DFT results

NiBaBr6 (space group R-3m)
functional: HSE06
cell volume (hexagonal axes): 753.0 Å³
number of formula units Z: 3

Ga4TeSe2S (space group R3m)
functional: PET-OMAD-S+D3(BJ) (machine-learned potential)
conventional cell volume (hexagonal axes): 559.8 Å³
number of formula units Z: 3
volume per atom: 23.32 Å³

Al4C3 (space group R-3m)
functional: PBE+D3(BJ)
unit cell volume (hexagonal axes, Z = 3): 216.7 Å³

Mn3MgTe4 (space group Pmma)
functional: r2SCAN+rVV10
cell volume: 393.1 Å³
number of atoms in the cell: 16

NiPtAl12 (space group P-1)
functional: r²SCAN
volume of the unit cell: 211.4 Å³
number of formula units Z: 1

Sc10Sb3As5Se2 (space group Pm)
functional: PET-OMAD-S (machine-learned potential)
unit cell volume: 424.1 Å³
number of atoms in the cell: 20
volume per atom: 21.21 Å³

Rb5Li4CuMg2Zn3TeS9 (space group P1)
functional: r2SCAN+rVV10
volume of the unit cell (Z = 1): 562.0 Å³

NbTe (space group P-3m1)
functional: rVV10
volume of the conventional unit cell (Z = 6): 283.8 Å³

ZnTlY3AsP3 (space group R3m)
functional: PET-OMat-S (machine-learned potential)
volume of the conventional unit cell (hexagonal axes, 27 atoms): 837.2 Å³
volume per atom: 31.01 Å³

ZnTlMg2 (space group F-43m)
functional: PET-MAD-S 1.6 (machine-learned potential)
conventional cell volume: 342.9 Å³
number of formula units Z: 4

CuNiTiSi2 (space group I-4m2)
functional: TM
volume of the conventional unit cell: 128.8 Å³
number of atoms in the cell: 10

VTaS4 (space group P-6m2)
functional: PBE+D3(BJ)
volume of the conventional unit cell: 106.5 Å³
number of formula units Z: 1
volume per atom: 17.75 Å³

BiSe (space group C2/m)
functional: HSE06+D3
cell volume V: 250.9 Å³
number of formula units Z: 4

TiCs2I2Br4 (space group I4/mmm)
functional: r2SCAN+rVV10
volume of the conventional unit cell: 651.8 Å³
number of formula units Z: 2

Ba3IrC3N3 (space group P6_3/m)
functional: r²SCAN
unit cell volume: 430.8 Å³
number of atoms in the cell: 20
volume per atom: 21.54 Å³

LaZrO2 (space group R-3m)
functional: r²SCAN
unit cell volume (hexagonal axes, Z = 3): 170.9 Å³